crystal; symmetry; functional; unit cell volume (60 atoms) [Å³]
niobium tetratelluride; No. 130; r2SCAN+rVV10; 1780